Calculated properties

## PrO(NO3) [Aem2]
r2SCAN+rVV10 results
cell volume (Z = 4): 313.9 Å³

## rhombohedral Zr2TiS3Se3 [No. 146]
PET-OMAD-S+D3(BJ) (machine-learned potential) results
cell volume (hexagonal axes): 549.6 Å³
number of formula units Z: 3

## monoclinic SrAuSbTe3 [No. 11]
MACE-MPA-0 (machine-learned potential) results
cell volume (Z = 2): 392.8 Å³

## Na2ThOs4Si2P2 [P4/nmm]
r2SCAN results
cell volume: 390.7 Å³
number of formula units Z: 2

## rhombohedral KRb2Cu3P2 [No. 166]
N12 results
cell volume (hexagonal axes, Z = 3): 588.1 Å³

## rocksalt GaN
PBEsol results
cell volume (8 atoms): 75.30 Å³

## hexagonal BaPd5 [No. 191]
r2SCAN results
cell volume: 116.0 Å³
number of formula units Z: 1
volume per atom: 19.33 Å³

## orthorhombic TiCuZnGe [No. 47]
optB88-vdW results
cell volume: 57.97 Å³
number of formula units Z: 1